According to r2SCAN+rVV10, C$_{12}$H$_8$MnN$_2$Se$_3$Sn (P$\bar{1}$) has an electron density-of-states effective mass of 7.2 m_0, a conduction band effective density of states N$_c$ at 300 K of 4.9e+20 per cm³, an energy distance to the next-lowest conduction band with the same spin orientation of 0.13 eV, a hole effective mass m$_p$* of 30 m_0, a m*$_{DOS}$,h of 10 m_0 and an effective valence band density of states (300 K) of 7.9e+20 per cm³.
According to r2SCAN+rVV10, SnKCsI$_4$ (I4mm) has an electron density-of-states effective mass of 0.79 m_0, a conduction band effective density of states N$_c$ at 300 K of 1.8e+19 per cm³, an energy separation to the next conduction band of 0.00 eV, a hole effective mass m$_p$* of 0.13 m_0, a m*$_{DOS}$,h of 0.52 m_0 and an effective valence band density of states (300 K) of 9.4e+18 per cm³.
At the r2SCAN+rVV10 level, PbTe (P6$_3$/mmc) shows an electron density-of-states effective mass of 4.7 m_0, a conduction band effective density of states N$_c$ at 300 K of 2.5e+20 per cm³, an energy separation to the next conduction band of 0.00 eV, a hole effective mass m$_p$* of 0.27 m_0, a m*$_{DOS}$,h of 0.76 m_0 and an effective valence band density of states (300 K) of 1.6e+19 per cm³. Experimentally, PbTe (Fm-3m) has a hole mass of 0.2 m_e (overall value).
According to r2SCAN+rVV10, PuCe$_2$Sr$_3$As$_6$ (C2/m) has an electron density-of-states effective mass of 12 m_0, a conduction band effective density of states N$_c$ at 300 K of 1e+21 per cm³, an energy distance to the next-lowest conduction band with the same spin orientation of 0.06 eV, a hole effective mass m$_p$* of 1.4 m_0, a m*$_{DOS}$,h of 1.4 m_0 and an effective valence band density of states (300 K) of 4.2e+19 per cm³.
At the r2SCAN+U level, SrMgMnP$_2$O$_8$ (P$\bar{1}$) shows an electron density-of-states effective mass of 0.49 m_0, a conduction band effective density of states N$_c$ at 300 K of 8.6e+18 per cm³, an energy distance to the next-lowest conduction band with the same spin orientation of 0.70 eV, a m*$_{DOS}$,h of 17 m_0, an effective valence band density of states (300 K) of 1.7e+21 per cm³ and a separation of the two highest valence bands in the VBM spin channel of 0.05 eV.
According to r2SCAN+U, VW3(PO4)6 (P1) has an electron density-of-states effective mass of 4.0 m_0, a conduction band effective density of states N$_c$ at 300 K of 2e+20 per cm³, an energy distance to the next-lowest conduction band with the same spin orientation of 0.07 eV, an energy separation to the opposite-spin conduction band minimum of 0.54 eV, a hole effective mass m$_p$* of 26 m_0 and a m*$_{DOS}$,h of 9.9 m_0.
According to r2SCAN+U, ZnCo(HPO$_3$)$_2$·5H$_2$O (P$\bar{1}$) has an electron density-of-states effective mass of 21 m_0, a conduction band effective density of states N$_c$ at 300 K of 2.5e+21 per cm³, an energy distance to the next-lowest conduction band with the same spin orientation of 0.00 eV, an energy separation to the opposite-spin conduction band minimum of 0.96 eV, a m*$_{DOS}$,h of 17 m_0 and an effective valence band density of states (300 K) of 1.7e+21 per cm³.
At the r2SCAN+U level, MnGeTeO6 (P312) shows an electron density-of-states effective mass of 0.37 m_0, a conduction band effective density of states N$_c$ at 300 K of 5.7e+18 per cm³, an energy distance to the next-lowest conduction band with the same spin orientation of 1.36 eV, a hole effective mass m$_p$* of 13 m_0, a m*$_{DOS}$,h of 15 m_0 and an effective valence band density of states (300 K) of 1.4e+21 per cm³.